Within r²SCAN, Sc5TiNi6 (No. 71) is found to have a unscreened plasma energy of free electrons of 5.04 eV, a least unscreened plasma energy over polarisations of 4.46 eV, a lowest plasmon of 13.64 eV, a plasmonic quality −ε1/ε2 at 633 nm of 0.01, a sunlight absorbed by an opaque piece of 42 % and a daylight through a 10 nm film of 43 %.
Within r²SCAN, Sr2Pd3 (No. 64) is found to have a unscreened plasma energy of free electrons of 2.93 eV, a least unscreened plasma energy over polarisations of 2.59 eV, a lowest plasmon of 7.87 eV, a sunlight absorbed by an opaque piece of 50 %, a daylight through a 10 nm film of 35 % and a width of hyperbolic range of 0.00 eV.
Sr3Bi4 (No. 63) was studied in r2SCAN+rVV10, where its unscreened plasma energy of free electrons equals 1.60 eV, its least unscreened plasma energy over polarisations equals 1.16 eV, its lowest plasmon equals 11.65 eV, its sunlight absorbed by an opaque piece equals 51 %, its daylight through a 10 nm film equals 30 % and its width of hyperbolic range equals 0.18 eV.
Sm2Al3Ge4 (No. 64) was studied in r²SCAN, where its unscreened plasma energy of free electrons equals 3.60 eV, its least unscreened plasma energy over polarisations equals 2.01 eV, its lowest plasmon equals 15.63 eV, its sunlight absorbed by an opaque piece equals 37 %, its daylight through a 10 nm film equals 12 % and its width of hyperbolic range equals 0.00 eV.
CrB-type HfAl was studied in r²SCAN, where its unscreened plasma energy of free electrons equals 4.81 eV, its least unscreened plasma energy over polarisations equals 3.55 eV, its lowest plasmon equals 17.22 eV, its sunlight absorbed by an opaque piece equals 46 %, its daylight through a 10 nm film equals 27 % and its width of hyperbolic range equals 0.00 eV.
Within r²SCAN, LaYPdGa (No. 38) is found to have a unscreened plasma energy of free electrons of 2.92 eV, a least unscreened plasma energy over polarisations of 2.25 eV, a lowest plasmon of 5.68 eV, a plasmonic quality −ε1/ε2 at 633 nm of 0.24, a sunlight absorbed by an opaque piece of 44 % and a daylight through a 10 nm film of 34 %.
Ca4CoSn8 (No. 25) was studied in r²SCAN, where its unscreened plasma energy of free electrons equals 3.56 eV, its least unscreened plasma energy over polarisations equals 1.88 eV, its lowest plasmon equals 13.07 eV, its plasmonic quality −ε1/ε2 at 633 nm equals 0.75, its sunlight absorbed by an opaque piece equals 33 % and its daylight through a 10 nm film equals 31 %.
Y2Pd3CuSn4 (No. 115) was studied in r²SCAN, where its unscreened plasma energy of free electrons equals 5.15 eV, its least unscreened plasma energy over polarisations equals 4.80 eV, its lowest plasmon equals 13.11 eV, its plasmonic quality −ε1/ε2 at 633 nm equals 0.28, its sunlight absorbed by an opaque piece equals 41 % and its daylight through a 10 nm film equals 34 %.